Calculated properties

Q: What does r2SCAN shifted to the HSE06 gap give for Cs₃(BF₄)F₂ (space group Cmc2₁, orthorhombic)?
A: The long-wavelength refractive index is 1.41, the high-frequency dielectric constant is 1.99, the RI at 589 nm is 1.42, the long-wavelength birefringence is 0.004, the birefringence (λ = 589 nm) is 0.004 and the Abbe number is 81.

Task: estimate the r2SCAN result for Ti₃Ta₂NbC₆ (space group C2/m, monoclinic).
Answer: stiffness coefficient c11 584 GPa, stiffness coefficient c12 144 GPa, stiffness coefficient c13 157 GPa, stiffness coefficient c22 587 GPa, stiffness coefficient c23 158 GPa and stiffness coefficient c33 557 GPa

Task: estimate the r2SCAN+U result for the (010) SrLaMnTaO₆ surface (space group Pc, monoclinic) (O-terminated, with O and SrO beneath).
Answer: energy of occupied surface states above the valence band maximum 0.11 eV and direction-averaged surface stress (tensile positive) 0.8 N/m

Task: estimate the r2SCAN with HSE06 band edges result for iron replacing magnesium (Fe_Mg) in barium magnesium tantalate (Ba₃MgTa₂O₉) (space group P3̄m1, trigonal) (in the growth that favours it most) (remark: further charges may be stable).
Answer: defect formation energy at the valence band maximum (q = -2) 9.50 eV

Q: What does r2SCAN+U+rVV10 give for Na₂CuMnI₆ (space group R3, rhombohedral)?
A: The atomic volume is 34.4 Å³/atom.

Q: What does r2SCAN with HSE06 band edges give for a rhodium-site vacancy (V_Rh) in ternary skutterudite Rh₂Ge₃Se₃ (site 18f at 0.0 0.5 0.25)?
A: The ZPL (e⁻ capture at q = -1) is 0.50 eV, the reorganization energy for electron capture by the q = -1 defect is 0.12 eV, the average phonon energy for electron capture in charge state -1 is 18 meV, the lower bound on the Huang–Rhys factor S for electron capture in charge state -1 is 6.8, the classical barrier for electron capture by multiphonon emission at a center of charge -1 is 0.30 eV and the vertical emission energy for radiative electron capture by the -1 state is 0.38 eV.

Q: What does r2SCAN+rVV10 with HSE06 band edges give for P212121 BaGeO3(001) on I4/mmm Bi2O2Te(112)?
A: The valence band lineup (BaGeO₃ measured from Bi₂O₂Te) is -3.46 eV and the conduction band lineup (BaGeO₃ measured from Bi₂O₂Te) is 1.84 eV.

Q: What does r2SCAN give for Y₃TiFe₈ (space group R3m, rhombohedral)?
A: The logarithmic volume derivative of the magnetic moment is 0.82 and the hydrostatic bulk modulus is 111 GPa.

Q: What does r2SCAN shifted to the HSE06 gap give for LiNp₄O₁₂ (space group P1̄, triclinic)?
A: The long-wavelength refractive index is 2.09, the high-frequency dielectric constant is 4.37, the RI at 589 nm is 2.16, the long-wavelength birefringence is 0.114, the birefringence (λ = 589 nm) is 0.132 and the Abbe number is 20.

Q: What does GW (G0W0@r2SCAN) give for RbCa2Ta3O10 (space group P4/mmm)?
A: The calculated bandgap energy is 4.30 eV.

Task: estimate the r2SCAN result for the (101̄2) InHf₄N₃ surface (space group P6₃/mmc, hexagonal).
Answer: E_surf 2.00 J/m²

Task: estimate the M11 result for Al₂Ga₂Se₃STe₂ (space group Cm, monoclinic) (1 + 1 superlattice).
Answer: calculated bandgap energy 6.92 eV

Task: estimate the r2SCAN+rVV10 with HSE06 band edges result for a substitutional neodymium impurity at the indium site in tetragonal Ba4In2Te2Se5 (space group No. 127) (remark: further charges may be stable; 4f levels left out).
Answer: charge-state transition level (0/+) referenced to the VBM 0.16 eV and donor ionization energy (0/+) 2.50 eV

Task: estimate the r2SCAN result for ZrCuGe (space group Pnma, orthorhombic).
Answer: volumetric mass density 7.81 g/cm^3, energy above the convex hull of competing phases 5 meV atom⁻¹, cohesive energy of the solid 5.13 eV atom⁻¹ and N(EF) 0.40 per eV per atom

Q: What does r2SCAN+rVV10 give for In₂P₂S₆ (space group Pc, monoclinic)?
A: The splitting of the top two valence bands is 0.53 eV.

Task: estimate the r2SCAN result for the (100) Nd₂TiVO₆ surface (space group C2/m, monoclinic) (remark: may be polar).
Answer: E_surf 1.54 J/m²

Q: What does SevenNet-l3i5 (machine-learned potential) give for YPt (space group Pm3̄m, cubic)?
A: The atomic volume is 21.6 Å³/atom.

Q: What does r2SCAN+rVV10 give for Rb₃ZnCl₆ (space group Cmc2₁, orthorhombic)?
A: The atomic volume is 33.5 Å³/atom.

Task: estimate the r2SCAN+rVV10, from the optical spectrum result for Ba₄SnSb (space group I4mm, tetragonal).
Answer: Drude plasma frequency 1.58 eV

Q: What does optB88-vdW give for InGaSTe (space group R3m, rhombohedral)?
A: The calculated Eg^dir is 0.606 eV.

Task: estimate the HISS result for VSn₂S₅Se (space group P3m1, trigonal).
Answer: total magnetic moment per atom 0.11 μB/atom

Task: estimate the r2SCAN result for Ca₅Pd₂Si (space group I4/mcm, tetragonal) (remark: metallic, and in good metals electrons carry most of the heat).
Answer: K/G 2.06, longitudinal speed of sound 4.48 km/s, sound velocity vT (shear mode) 2.43 km/s, vm 2.71 km/s, Debye temperature 271 K and glass limit of κ_lat 0.59 W m⁻¹ K⁻¹

Q: What does MACE-MPA-0 (machine-learned potential) give for SiGe9 (space group I-4m2)?
A: The formation enthalpy is 0.01 eV atom⁻¹.

Task: estimate the HSE06 result for CmS₂Br₂ (space group C2/m, monoclinic).
Answer: calculated minimum direct band gap 2.27 eV and calculated fundamental gap including spin–orbit effects 2.23 eV